Calculated properties

Within r2SCAN+rVV10 with HSE06 band edges, InGaP2 (001) [zincblende (100)] on top of hexagonal zinc sulfide (10-10) [4H polytype] is found to have a valence offset (film less substrate) of 0.994 eV and a conduction offset (film less substrate) of -0.667 eV.
Ag2HgGeTe2Se2 (space group C2) was studied in r2SCAN with spin–orbit coupling (remark: The undoped crystal's own electrons and holes change the coefficient by 10 μV/K or more up to 10¹⁸ per cm³ at 300 K, up to 10¹⁹ at 600 K and up to 10²⁰ at 900 K, and the second set's often at heavier doping and lower temperature too. Those values, of which some even have their sign reversed, hang on the gap, and on giving electrons and holes the same relaxation time. r2SCAN usually makes a gap too narrow. HSE06 gives these bands a gap of 0.46 eV), where its undoped conductivity over relaxation time (third, 300 K) equals 0.033 ×10¹⁸ per Ω m s, its undoped conductivity over relaxation time (third, 600 K) equals 0.43 ×10¹⁸ per Ω m s and its undoped conductivity over relaxation time (third, 900 K) equals 1.6 ×10¹⁸ per Ω m s.